LDA run on BaAgAuSiSe₄ (C2, No. 5) finished: cell volume V (Z = 2) = 397.3 Å³
PW91 run on zinc-blende SiGe finished: cell volume = 178.6 Å³, number of formula units Z = 4
PBEsol run on Au₃Cu₂ (C2/m, No. 12) finished: volume of the unit cell (10 atoms) = 148.8 Å³
PBEsol run on La2PtGe (Amm2) finished: volume of the conventional unit cell = 202.6 Å³, number of formula units Z = 2, volume per atom = 25.32 Å³
PBEsol run on KNaMoO₂F₄ (P4/nmm, No. 129) finished: cell volume = 298.6 Å³, number of formula units Z = 2
MS2 run on rock-salt GaN (Fm3̄m, No. 225) finished: cell volume V (8 atoms) = 76.15 Å³
r2SCAN run on KLiZnS2 (I-4m2) finished: unit cell volume (Z = 2) = 205.1 Å³, volume per atom = 20.51 Å³
r2SCAN run on Ta2WC3 (P-3m1) finished: volume of the unit cell (6 atoms) = 65.10 Å³, volume per atom = 10.85 Å³
vdW-DF3-opt2 run on tetradymite-type Sb₂Te₂Se finished: conventional cell volume (hexagonal axes, Z = 3) = 460.4 Å³
r2SCAN+rVV10 run on Cs₂RbLaBr₆ (P2₁/c, No. 14) finished: unit cell volume (20 atoms) = 846.2 Å³, volume per atom = 42.31 Å³
r2SCAN run on V5Ru6Pd (Immm) finished: cell volume V (24 atoms) = 325.4 Å³, volume per atom = 13.56 Å³
PBE run on ordered Ba₀.₅Ca₀.₅HfO₃ (P4/mmm, No. 123) finished: unit cell volume (10 atoms) = 143.1 Å³
r2SCAN run on MoTc2Si (P4/mmm) finished: unit cell volume = 55.56 Å³, number of formula units Z = 1
PET-OMAD-S (machine-learned potential) run on La2PtAlPb2 (Imm2) finished: volume of the conventional unit cell (12 atoms) = 326.4 Å³, volume per atom = 27.20 Å³
SevenNet-l3i5 (machine-learned potential) run on SrMg₂Si₂ (I4/mmm, No. 139) finished: volume of the conventional unit cell (Z = 2) = 226.7 Å³
r2SCAN+U run on Zn2Cr3O8 (R-3m) finished: unit cell volume (hexagonal axes, 39 atoms) = 414.2 Å³
r2SCAN+rVV10 run on Ba3EuBr8 (I4/mmm) finished: unit cell volume (24 atoms) = 868.3 Å³
r2SCAN+rVV10 run on Sc₃RhS₆ (Fdd2, No. 43) finished: unit-cell volume = 1577 Å³, number of atoms in the cell = 80
r2SCAN+rVV10 run on NaC2N3 (Pnma) finished: cell volume V (Z = 4) = 327.1 Å³
r2SCAN run on Al4NP3 (P3m1) finished: cell volume (8 atoms) = 142.5 Å³
r2SCAN+rVV10 run on BeP₂O₄F₄ (I4̄, No. 82) finished: volume of the conventional unit cell = 1118 Å³, number of atoms in the cell = 44
r2SCAN+rVV10 run on ordered MoSe₀.₅Te₁.₅ (Cm, No. 8) finished: conventional cell volume = 587.7 Å³, number of atoms in the cell = 24
HSE06 run on AuPbAs (P3m1) finished: unit cell volume (3 atoms) = 72.96 Å³
HSE06 run on Be2GeSiAs4 (I-4) finished: volume of the conventional unit cell (16 atoms) = 307.7 Å³
PBEsol run on Ag2In5Al (I4/mmm) finished: conventional cell volume = 346.3 Å³, number of formula units Z = 2
r2SCAN run on LaCeIr₄ (F4̄3m, No. 216) finished: unit cell volume (24 atoms) = 449.8 Å³
r2SCAN run on VPt₃ (Pm3̄m, No. 221) finished: cell volume V (Z = 1) = 59.26 Å³
r2SCAN run on PtRh₂Co₃ (P1, No. 1) finished: volume of the conventional unit cell (Z = 1) = 76.98 Å³
r2SCAN+rVV10 run on YNiAl₄Si₂ (R3̄m, No. 166) finished: unit cell volume (hexagonal axes) = 431.8 Å³, number of atoms in the cell = 24
PET-MAD-S 1.6 (machine-learned potential) run on MgAgAs (P4/nmm, No. 129) finished: volume of the unit cell (Z = 2) = 113.5 Å³
r2SCAN run on LaAu₂Zn₃ (P6/mmm, No. 191) finished: volume of the conventional unit cell (Z = 1) = 115.0 Å³
MACE-MPA-0+D3(BJ) (machine-learned potential) run on C6H16Al2Cl4N2 (P-1) finished: cell volume = 369.3 Å³, number of formula units Z = 1, volume per atom = 12.31 Å³